SnSi3 (R3m) | MACE-MPA-0 (machine-learned potential) | conventional cell volume (hexagonal axes) 287.6 Å³ | number of formula units Z 3
HfTaTi2Si4 (Pmmm) | DFT (PBEsol) | unit cell volume (Z = 1) 122.2 Å³
Sn5Sb4Se (I4/mmm) | r2SCAN+rVV10 | cell volume V (20 atoms) 560.6 Å³
Ba2CN2BrCl (Cm, monoclinic) | r2SCAN meta-GGA | unit cell volume (Z = 2) 363.1 Å³
MgCd3O4 (Pm-3m, cubic) | PET-OMAD-S (machine-learned potential) | unit cell volume 98.48 Å³ | number of formula units Z 1
ZrTi2S6 (P-31m, trigonal) | optB86b-vdW | volume of the unit cell 180.7 Å³ | number of formula units Z 1
CaPtZn3 (Cmcm, orthorhombic) | r2SCAN meta-GGA | unit-cell volume 371.4 Å³ | number of formula units Z 4 | volume per atom 18.57 Å³
ordered YSc0.5Ga0.5N2 (Cm, monoclinic) | r2SCAN meta-GGA | conventional cell volume 205.0 Å³ | number of atoms in the cell 16
VNi4Si10 (R-3m, rhombohedral) | DFT (PBEsol) | unit cell volume (hexagonal axes) 599.1 Å³ | number of formula units Z 3
Li3Mg8Si4 (Pm-3m, cubic) | r2SCAN meta-GGA | unit cell volume 276.0 Å³ | number of atoms in the cell 15
LiSrAgGeS4 (I-4, tetragonal) | r2SCAN meta-GGA | unit cell volume 348.0 Å³ | number of atoms in the cell 16
ordered Hf0.75Ti0.25RhSi (Pm, monoclinic) | DFT (PBEsol) | unit cell volume (12 atoms) 181.1 Å³
hexagonal FeGe (P6/mmm, hexagonal) | r2SCAN meta-GGA | volume of the conventional unit cell (Z = 3) 87.90 Å³ | volume per atom 14.65 Å³
FrUTaO6 (Pnma) | r2SCAN meta-GGA | unit cell volume (36 atoms) 635.4 Å³
FePd (I4_1/amd, tetragonal) | HSE06 hybrid DFT | cell volume (Z = 4) 112.8 Å³
KCr2F6 (P4/mmm, tetragonal) | r2SCAN meta-GGA | volume of the conventional unit cell 125.9 Å³ | number of atoms in the cell 9
Na3ZrTaSi3O12 (Cc, monoclinic) | r2SCAN meta-GGA | conventional cell volume 1047 Å³ | number of atoms in the cell 80
NaRhSeS (R3m) | r2SCAN+rVV10 | cell volume (hexagonal axes) 224.5 Å³ | number of atoms in the cell 12
KCaHfNbO6 (F-43m, cubic) | MACE-MPA-0 (machine-learned potential) | unit-cell volume 542.8 Å³ | number of atoms in the cell 40
LaNi5Ga2 (Immm, orthorhombic) | r2SCAN meta-GGA | unit-cell volume (16 atoms) 233.0 Å³
K2OsI6 (P4/mnc, tetragonal) | r2SCAN+rVV10 | unit cell volume (18 atoms) 670.9 Å³ | volume per atom 37.27 Å³
Ag2RuO4 (Fd-3m, cubic) | r2SCAN meta-GGA | unit-cell volume 778.4 Å³ | number of atoms in the cell 56
Na5LiO6 (R32, rhombohedral) | r2SCAN+D3(BJ)-ATM | unit cell volume (hexagonal axes, 36 atoms) 424.2 Å³
PtAs2 (Pa-3, cubic) | PET-OMAD-S (machine-learned potential) | volume of the unit cell (Z = 4) 215.0 Å³ | volume per atom 17.92 Å³
Ag2InGaSe4 (I-4) | SOGGA | volume of the unit cell 417.1 Å³ | number of atoms in the cell 16
ordered Hf0.5Zr0.5O2 (I-42m, tetragonal) | MACE-MPA-0 (machine-learned potential) | cell volume V 553.8 Å³ | number of atoms in the cell 48 | volume per atom 11.54 Å³
WSTe (F-43m, cubic) | AM05 | conventional cell volume 1049 Å³ | number of formula units Z 16
W3PoTe12O48 (P-1, triclinic) | r2SCANh | unit cell volume 747.5 Å³ | number of atoms in the cell 64 | volume per atom 11.68 Å³
LiWCl6 (R3, rhombohedral) | r2SCAN meta-GGA | cell volume V (hexagonal axes, Z = 12) 2403 Å³
Sc2O3 (R-3c) | DFT (PBE) | unit-cell volume (hexagonal axes) 356.6 Å³ | number of formula units Z 6
Ca3Lu2CrFe4C10 (Amm2, orthorhombic) | r2SCAN meta-GGA | cell volume V 498.8 Å³ | number of formula units Z 2
La2YS3 (Immm, orthorhombic) | PET-OMAD-S (machine-learned potential) | conventional cell volume 276.6 Å³ | number of formula units Z 2